| Formula | Symmetry | Functional | Result |
|---|---|---|---|
| tetragonal TiNb3Ir4 intermetallic | P4/mmm | r2SCAN meta-GGA | nearest neighbours (Ti–Ir) 2.63 Å; nearest neighbours (Nb–Ir) 2.80 Å |
| cubic perovskite RbPaO3 | - | r2SCAN meta-GGA | nearest neighbours (Pa–O) 2.19 Å; nearest neighbours (Rb–O) 3.10 Å |
| trigonal Sc2PtGa3 intermetallic | P3m1 | r2SCAN meta-GGA | nearest neighbours (Pt–Ga) 2.52 Å; nearest neighbours (Ga–Ga) 2.58 Å; nearest neighbours (Sc–Pt) 2.77 Å; nearest neighbours (Sc–Ga) 2.85 Å |
| Pu3Br3Cl5 | P-62m | r2SCAN+rVV10 | nearest neighbours (Pu–Cl) 2.79 Å; nearest neighbours (Pu–Br) 2.87 Å |
| trigonal AcMnIO6 | P312 | r2SCAN meta-GGA | nearest neighbours (I–O) 1.89 Å; nearest neighbours (Mn–O) 2.16 Å; nearest neighbours (Ac–O) 2.53 Å |
| BiAlSbO6 | P-31c | r2SCAN meta-GGA | nearest neighbours (Al–O) 1.91 Å; nearest neighbours (Sb–O) 1.98 Å; nearest neighbours (Bi–O) 2.27 Å |
| Ta2MnB2 | Immm | r2SCAN meta-GGA | nearest neighbours (B–B) 1.85 Å; nearest neighbours (Mn–B) 2.19 Å; nearest neighbours (Ta–B) 2.41 Å |
| orthorhombic SrLaCuTeS2 | Cmcm | r2SCAN+rVV10 | nearest neighbours (Cu–S) 2.33 Å; nearest neighbours (Cu–Te) 2.64 Å; nearest neighbours (La–S) 2.88 Å; nearest neighbours (Sr–S) 3.04 Å |
| tetragonal nickel copper silver nitride (Ni2CuAgN) | P4/mmm | r2SCAN meta-GGA | nearest neighbours (Ni–N) 1.88 Å; nearest neighbours (Cu–N) 1.97 Å; nearest neighbours (Cu–Ag) 2.66 Å |
| orthorhombic CsCuZrSeS2 | Cmcm | r2SCAN+rVV10 | nearest neighbours (Cu–S) 2.27 Å; nearest neighbours (Cu–Se) 2.44 Å; nearest neighbours (Zr–S) 2.60 Å; nearest neighbours (Cs–Se) 3.50 Å |
| tetragonal Pd6Pt2Al intermetallic | P4_2/mnm | r2SCAN meta-GGA | nearest neighbours (Pt–Al) 2.70 Å; nearest neighbours (Pd–Pt) 2.71 Å; nearest neighbours (Pd–Al) 2.73 Å |
| rhombohedral PaOSI | R3m | r2SCAN+rVV10 | nearest neighbours (Pa–O) 2.24 Å; nearest neighbours (Pa–S) 2.76 Å; nearest neighbours (O–I) 3.17 Å |
| orthorhombic lanthanum zinc nitride (La3ZnN) | Pnma | r2SCAN+rVV10 | nearest neighbours (La–N) 2.56 Å; nearest neighbours (La–Zn) 3.01 Å |
| Cs5IrO6 | C2/m | r2SCAN meta-GGA | nearest neighbours (Ir–O) 1.91 Å; nearest neighbours (Cs–O) 2.83 Å |
| Ca2PdSb2 | C2/m | r2SCAN+rVV10 | nearest neighbours (Pd–Sb) 2.65 Å; nearest neighbours (Ca–Sb) 3.17 Å |
| tetragonal calcium gold germanide (CaAu3Ge) | P4/nmm | r2SCAN meta-GGA | nearest neighbours (Au–Ge) 2.43 Å; nearest neighbours (Ca–Au) 3.18 Å |
| C15 TiCr2 | - | r2SCAN meta-GGA | nearest neighbours (Cr–Cr) 2.41 Å; nearest neighbours (Ti–Cr) 2.83 Å |
| La2Ni2Al3 | C2/m | r2SCAN meta-GGA | nearest neighbours (Ni–Al) 2.44 Å; nearest neighbours (La–Ni) 2.98 Å |
| orthorhombic strontium ruthenium carbide (SrRu2C2) | Fddd | r2SCAN meta-GGA | nearest neighbours (Ru–C) 2.04 Å; nearest neighbours (Sr–C) 2.96 Å |
| Ba2CrSe3 | Pnma | r2SCAN+rVV10 | nearest neighbours (Cr–Se) 2.50 Å; nearest neighbours (Ba–Se) 3.19 Å |
| tetragonal bismuth tin molybdenum oxide (BiSnMoO6) | P4_2nm | r2SCAN+U | nearest neighbours (Mo–O) 1.89 Å; nearest neighbours (Sn–O) 2.04 Å; nearest neighbours (Bi–O) 2.22 Å |
| CrF5 | P212121 | r2SCAN+U+rVV10 | nearest neighbours (Cr–F) 1.69 Å |
| hexagonal Zr3PdPt2In3 intermetallic | P-62m | r2SCAN meta-GGA | nearest neighbours (Pd–In) 2.68 Å; nearest neighbours (Pt–In) 2.78 Å; nearest neighbours (Zr–Pt) 2.91 Å |
| Nb6PtGa | I4/mmm | r2SCAN meta-GGA | nearest neighbours (Nb–Nb) 2.80 Å; nearest neighbours (Nb–Ga) 2.82 Å; nearest neighbours (Nb–Pt) 2.82 Å |
| tetragonal LaAuBi2 intermetallic | I4/mmm | r2SCAN+rVV10 | nearest neighbours (Au–Bi) 2.96 Å; nearest neighbours (Bi–Bi) 3.30 Å; nearest neighbours (La–Bi) 3.35 Å |
| tetragonal La8Sb5As | I-4 | r2SCAN+rVV10 | nearest neighbours (La–As) 3.06 Å; nearest neighbours (La–Sb) 3.20 Å |
| rhombohedral Sc2Pd4GaSn intermetallic | R-3m | r2SCAN meta-GGA | nearest neighbours (Pd–Ga) 2.66 Å; nearest neighbours (Sc–Pd) 2.70 Å; nearest neighbours (Pd–Sn) 2.83 Å |
| Ba4Se3 | R-3m | r2SCAN+rVV10 | nearest neighbours (Ba–Se) 3.25 Å |
| hexagonal TaMoRh6 intermetallic | P-6m2 | r2SCAN meta-GGA | nearest neighbours (Rh–Rh) 2.69 Å; nearest neighbours (Mo–Rh) 2.70 Å; nearest neighbours (Ta–Rh) 2.71 Å |
| triclinic C16H12Cl2O2S | P-1 | r2SCAN+rVV10 | nearest neighbours (C–H) 1.08 Å; nearest neighbours (C–O) 1.37 Å; nearest neighbours (C–C) 1.38 Å; nearest neighbours (O–S) 1.49 Å; nearest neighbours (C–Cl) 1.73 Å |
| tetragonal CsRb2GeF7 | P4/mbm | r2SCAN meta-GGA | nearest neighbours (Ge–F) 1.80 Å; nearest neighbours (Rb–F) 2.83 Å; nearest neighbours (Cs–F) 2.96 Å |
| tetragonal Mg4Zr intermetallic | I4/mmm | r2SCAN meta-GGA | nearest neighbours (Mg–Mg) 3.12 Å; nearest neighbours (Mg–Zr) 3.16 Å |